Simulation summary

Within r2SCAN, La2NiPd3Sb4 (space group P-4m2) is found to have an average La Bader charge of 1.60 e, an average Ni Bader charge of -0.30 e, an average Pd Bader charge of -0.76 e and an average Sb Bader charge of -0.16 e.

TaSi5Mo2Ru4 (space group I4/mmm) was studied in HISS, where its atomic volume equals 13.1 Å³ per atom.

The (11-2) face of monoclinic ordered Hf2.5Zr0.5N2 (space group C2/m) was studied in the study of adsorption in HSE06+D4 (starting from r2SCAN's structures), where its energy of adsorption of oxygen from D4-corrected HSE06 equals -2.85 eV.

Within r2SCAN, monoclinic BaCu2F7 (space group C2/c) is found to have an electronic density of states at the Fermi level N(E_F) of 0.13 per eV per atom.

A fluorine–aluminum defect pair (F_i–Al_Hf) in monoclinic hafnium dioxide was studied in HSE06 (remark: Al_Hf–F_i(0) can rearrange into a lower defect; Al_Hf–F_i can rearrange into a lower defect), where its metastable acceptor ionization energy (0/−) equals 2.36 eV and its metastable (0/−) defect level below the bottom of the conduction band equals 3.33 eV.

MgPb5SSe5 (space group P2/m) (+4.5% biaxial strain in the (001) plane, other dimensions held) was studied in PBEsol, where its lowest Γ-point phonon frequency excluding acoustic modes (imaginary reported as negative) equals -31.85 1/cm.

Within r2SCAN+U, MgV3O4F4 (space group Pm) is found to have an effective valence band density of states (300 K) of 5.5e+20 per cm³, an energy separation to the next valence band of the same spin of 0.02 eV and an absolute VBM↑–VBM↓ separation of 2.34 eV.

Within PBEsol, Hf2Zr3VN6 (space group P-62m) is found to have a magnetization M of 0.04 μB/atom.